Calculated properties

r²SCAN gives tungsten aluminum silicide (WAlSi) (space group I4mm, #107) a mean Bader charge (W) of -1.17 e, a mean Bader charge (Al) of 1.86 e and a mean Bader charge (Si) of -0.69 e.
r2SCAN with HSE06 band edges gives substitutional Si on the N site (Si_N) in c-trizirconium tetranitride (space group I4̄3d, #220) (remark: further charges may be stable) a transition level above valence band (+3/+1) of 1.05 eV, a transition level below conduction band (+3/+1) of 0.51 eV, a transition level above valence band (+1/-1) of 1.35 eV and a transition level below conduction band (+1/-1) of 0.21 eV.
r2SCAN+DMFT at 600 K with a fixed double counting gives AgNiO3 (space group Cmmm) (double counting: fixed, bands: r2scan, kelvin: 600) a magnetic ions' share of the states at the poorer edge of the gap by DMFT, taken as 0 if there is no gap or a wide band sets it of 0.00 %.
r2SCAN+rVV10 predicts that C₁₁H₁₂ClN (space group P2₁, #4) has an energy above hull of 131 meV/atom, a cohesive energy of 4.90 eV/atom and a density of 1.36 g/cm³.